First-principles data

## Hf3Pd5 in P4/mmm
DFT-r2SCAN results
bulk modulus B: 171 GPa

## Ag2BaS4Zr in No. 23
DFT-r2SCAN results
powder SHG coefficient: 19.3 pm/V
maximum SHG coefficient d for parallel pump and harmonic polarizations: 26.3 pm/V
Miller coefficient: 0.115 pm/V